Calculated properties

formula; space group; case; functional; result
orthorhombic KNpTaO₆; Imma; -; r2SCAN+U; "K 3p orbital occupancy per atom 6.0; K 3p-band center vs. VBM (occupied states) -12.45 eV; Np 6d orbital occupancy per atom 1.6; Np 6d-band center vs. VBM (occupied states) -3.27 eV; Np 5f orbital occupancy per atom 3.5; Np 5f-band center vs. VBM (occupied states) -1.48 eV"
rhombohedral InV₉S₁₂; R3̄; -; DFT-r2SCAN; "Bader volume averaged over In sites 31.3 Å³; Bader volume averaged over V sites 9.7 Å³; Bader volume averaged over S sites 22.5 Å³"
orthorhombic SrY₄Se₆; Cmcm; -; r2SCAN+rVV10; "Bader volume averaged over Sr sites 19.2 Å³; Bader volume averaged over Y sites 15.7 Å³; Bader volume averaged over Se sites 34.1 Å³"
monoclinic CsCuUTe₄; P2₁/m; -; r2SCAN+rVV10; "Cs 5p orbital occupancy per atom 6.0; occupied Cs 5p band center relative to the Fermi level -8.66 eV; Cu 3d orbital occupancy per atom 9.7; occupied Cu 3d band center relative to the Fermi level -2.54 eV; U 6d orbital occupancy per atom 2.6; U 5f orbital occupancy per atom 2.9"
triclinic Cd(C₂H₆OS)₂(SCN)₂; P1̄; -; DFT-HSE06; "computed minimum direct band gap 5.21 eV; computed band gap including spin-orbit coupling 5.21 eV"
rhombohedral C₈H₁₂FeK₂N₁₂; R3̄; -; r2SCAN+rVV10; "shear modulus 6.8 GPa; elastic modulus (E) 18.5 GPa; Poisson's ratio (μ) 0.35; mass density 1.65 g cm⁻³; bulk modulus 20.2 GPa; universal anisotropy index A^U 0.76"
monoclinic Zr₈NbBi₂; C2/m; -; DFT-r2SCAN; volume per atom 22.9 Å³ per atom
orthorhombic Ta₂O₅; Pmmn; electrons; r2SCAN+SOC; "maximum PF/τ at 300 K 12 ×10¹⁰ W/(m K² s); maximum PF/τ at 600 K 34 ×10¹⁰ W/(m K² s); maximum PF/τ at 900 K 60 ×10¹⁰ W/(m K² s)"
RbBSe3; P21/c; interstitial H, in the growth that favours it most; r2SCAN+rVV10 with HSE06 band edges; "formation energy in the +1 charge state with the Fermi level at the valence band maximum 1.01 eV; formation energy in the 0 charge state with the Fermi level at the valence band maximum 1.67 eV; formation energy in the -1 charge state with the Fermi level at the valence band maximum 2.42 eV"
HoSeF; Pnma; at 600 K; DFT-r2SCAN; "lattice thermal conductivity 2.1 W/m·K; phonon thermal conductivity of the isotopically pure crystal 2.1 W/m·K; phonon thermal conductivity for a grain size of 100 nm 1.7 W/m·K; lattice thermal diffusivity (D_lat) 1.1 mm²/s; ρc_v 1.93 MJ/(m³ K); specific-heat-weighted anharmonic phonon linewidth in percent of frequency 6.9"
rhombohedral Rb₂HgSnBr₆; R3̄; -; r2SCAN+rVV10; "electric field gradient V_zz at Br 27.9 ×10²¹ V/m²; quadrupole asymmetry parameter for bromine 0.02; Br NQCC (absolute value) 208 MHz; Br NQR frequency ν_NQR (highest line) 104 MHz"
monoclinic Li₆Ge₂O₇; P2₁/c; -; DFT-r2SCAN; "energy above hull (E_hull) 6 meV per atom; E_coh 4.61 eV per atom; mass density 3.31 g cm⁻³"